First-principles data

We ran RPA@r2SCAN on Ge2Si (I4/mmm, tetragonal) (starting prototype: MoSi2) and found that its formation energy from the elements is 0.63 eV per atom.